Computed values

When Pd(111) bonded to HfO<sub>2</sub>(100) (polar orthorhombic hafnia structure) is calculated with r²SCAN+rVV10 (remark: this method failed a lab check: a work of adhesion's change between two substrates), the separation work is 1.42 J/m^2, the effective work of adhesion min(W<sub>sep</sub>, 2γ_metal) is 1.42 J/m^2 and the contact angle is 104 degrees.
When Sb<sub>2</sub>S<sub>3</sub>(100) deposited on AlP(110) is calculated with r²SCAN+rVV10, the ideal work of separation (W<sub>sep</sub>) is 0.46 J/m^2, the minimum interfacial distance is 2.38 Å and the interface dipole Δ is -0.72 eV.
We ran r²SCAN+rVV10 on Pm-3m ErMg(100) on Fddd TiSi2(111) and found that its ideal work of separation (W<sub>sep</sub>) is 3.20 J/m^2, its minimum interfacial distance is 2.71 Å and its contact potential difference is -1.48 eV.
We ran r²SCAN+rVV10 on Ag(001) bonded to WSi<sub>2</sub>(110) (molybdenum disilicide structure) and found that its separation work is 2.09 J/m^2, its effective work of adhesion min(W<sub>sep</sub>, 2γ_metal) is 2.09 J/m^2, its contact angle is 52 degrees and its separation between the metal and substrate slabs is 2.31 Å.
When KF(100) deposited on HgCdTe<sub>2</sub>(100) [zincblende (110)] is calculated with r²SCAN+rVV10, the ideal work of separation (W<sub>sep</sub>) is 0.221 J/m^2, the minimum interfacial distance is 2.27 Å and the interface dipole Δ is -1.44 eV.
When CaHCl(001) deposited on GaAs(110) is calculated with r²SCAN+rVV10, the ideal work of separation (W<sub>sep</sub>) is 0.291 J/m^2, the minimum interfacial distance is 2.83 Å and the interface dipole Δ is -0.260 eV.
When Pt(001) bonded to ZnTiO<sub>3</sub>(0001) (ilmenite structure) is calculated with r²SCAN+rVV10 (remark: this method failed a lab check: a work of adhesion's change between two substrates), the separation work is 1.24 J/m^2, the effective work of adhesion min(W<sub>sep</sub>, 2γ_metal) is 1.24 J/m^2 and the contact angle is 120 degrees.
We ran r²SCAN+rVV10 on P-6m2 WN(0001) on P42/mbc SeO2(100) (remark: this method failed a lab check: work of separation) and found that its ideal work of separation (W<sub>sep</sub>) is 4.51 J/m^2.
When MnPt(001) deposited on SrTiO<sub>3</sub>(100) is calculated with r²SCAN+rVV10 (remark: this method failed a lab check: work of separation), the ideal work of separation (W<sub>sep</sub>) is 2.25 J/m^2.
When CaTiO<sub>3</sub>(001) deposited on ZnSe(110) is calculated with r²SCAN+rVV10, the ideal work of separation (W<sub>sep</sub>) is 1.08 J/m^2, the minimum interfacial distance is 2.01 Å and the interface dipole Δ is -1.71 eV.
When Ni<sub>2</sub>Si(001) deposited on Mo<sub>3</sub>Ge(100) is calculated with r²SCAN+rVV10, the ideal work of separation (W<sub>sep</sub>) is 4.49 J/m^2, the minimum interfacial distance is 2.29 Å and the contact potential difference is 0.658 eV.
When BaTe<sub>2</sub>(101) deposited on TaON(11-1) is calculated with r²SCAN+rVV10, the ideal work of separation (W<sub>sep</sub>) is 0.938 J/m^2, the minimum interfacial distance is 2.61 Å and the interface dipole Δ is -0.961 eV.
When Ni<sub>3</sub>B(001) deposited on tetragonal ZrO<sub>2</sub>(101) is calculated with r²SCAN+rVV10 (remark: this method failed a lab check: work of separation), the ideal work of separation (W<sub>sep</sub>) is 1.62 J/m^2.
When WO<sub>3</sub>(001) deposited on cubic LaAlO<sub>3</sub>(100) is calculated with r²SCAN+rVV10, the ideal work of separation (W<sub>sep</sub>) is 1.38 J/m^2, the minimum interfacial distance is 1.83 Å and the interface dipole Δ is 1.75 eV.
We ran r²SCAN+rVV10 on Sb<sub>2</sub>Se<sub>3</sub>(100) deposited on LaScO<sub>3</sub>(001) and found that its ideal work of separation (W<sub>sep</sub>) is 0.60 J/m^2, its minimum interfacial distance is 2.14 Å and its interface dipole Δ is 0.52 eV.
When Fm-3m Co2FeAl(110) on Pm-3m Pd3Sn(110) is calculated with r²SCAN+rVV10, the ideal work of separation (W<sub>sep</sub>) is 3.72 J/m^2, the minimum interfacial distance is 2.48 Å and the contact potential difference is 0.53 eV.